Computed values

| Compound | Method | Remark | Valence band offset Ev(film) − Ev(substrate) [eV] | Conduction band offset Ec(film) − Ec(substrate) [eV] |
|---|---|---|---|---|
| I41/a HfGeO4(001) on P42/mnm SnO2(100) | r2SCAN+rVV10 with HSE06 band edges | - | -0.200 | 3.19 |
| AlGaN2(010) [wurtzite (10-10)]/ZnP2(001) interface | r2SCAN+rVV10 with HSE06 band edges | - | -1.28 | 0.98 |
| InN(10-10)/Si(110) interface | r2SCAN+rVV10 with dielectric-dependent hybrid r2SCAN band edges | this method missed its lab check | -1.19 | -1.54 |
| CuAlTe2(110)/ZnIn2Te4(100) interface | r2SCAN+rVV10 with HSE06 band edges | - | -0.140 | 0.525 |
| Sr2Nb2O7(010)/ZnGa2Te4(100) interface | r2SCAN+rVV10 with HSE06 band edges | - | -1.87 | 0.64 |
| YF3(101)/CaF2(111) interface | r2SCAN+rVV10 with HSE06 band edges | - | -0.73 | 0.10 |
| P42/mnm MgF2(100) on Fm-3m CaTe(100) | r2SCAN+rVV10 with HSE06 band edges | - | -6.52 | 1.09 |
| orthorhombic SrZrO3(001)/BaZnF4(010) interface | r2SCAN+rVV10 with HSE06 band edges | - | 1.84 | -0.0207 |
| Nb2O5(100)/WSe2(0001) interface | r2SCAN+rVV10 with HSE06 band edges | - | -3.13 | -0.438 |
| CdSnAs2(110)/InGaAs2(100) [zincblende (110)] interface | HSE06 | not checked against measurements | 0.01 | -0.39 |
| MgSe(100)/CsAu(100) interface | r2SCAN+rVV10 with HSE06 band edges | - | -0.63 | 0.83 |
| SiC(110) [F-43m]/MgS(100) interface | r2SCAN+rVV10 with HSE06 band edges | - | -0.13 | -1.74 |
| P4/nmm PbBrF(001) on Pm-3m BaSnO3(100) | r2SCAN+rVV10 with HSE06 band edges | - | -1.64 | -0.965 |
| SnO(001)/ZnGeP2(100) interface | r2SCAN+rVV10 with HSE06 band edges | - | 0.109 | -1.52 |
| CaZn2As2(0001)/rhombohedral Al2O3(0001) interface | r2SCAN+rVV10 with HSE06 band edges | - | 3.34 | -3.64 |
| Fm-3m CaS(100) on Cmc21 Sr2Nb2O7(010) | r2SCAN+rVV10 with HSE06 band edges | - | 2.26 | 1.60 |
| Lu2O3(110)/InGaP2(112) [zincblende (110)] interface | r2SCAN+rVV10 with HSE06 band edges | - | -2.16 | 1.78 |
| Fm-3m LiH(100) on I-4 Cu2ZnSnS4(001), fit 2 | r2SCAN+rVV10 with HSE06 band edges | - | -0.769 | 1.86 |
| CaSnF6(01-12)/ZnO(11-20) interface | r2SCAN+rVV10 with HSE06 band edges | - | -3.31 | 2.14 |
| ZnSnP2(100)/Ge(100) interface, lattice match 2 | r2SCAN+rVV10 with HSE06 band edges | this method missed its lab check | -0.82 | 0.22 |
| ZnGeP2(110)/ZnGeAs2(110) interface | r2SCAN+rVV10 with dielectric-dependent hybrid r2SCAN band edges | not checked against measurements | -0.48 | 0.42 |
| ZnF2(100)/Rb2PtS2(011) interface | r2SCAN+rVV10 with HSE06 band edges | - | -5.23 | -1.49 |
| P3121 AlPO4(0001) on I4/mmm Sr4P2O(101) | r2SCAN+rVV10 with HSE06 band edges | - | -4.82 | 1.12 |
| CuCl(110)/BeSe(110) interface | r2SCAN+rVV10 with HSE06 band edges | - | -0.0430 | -1.02 |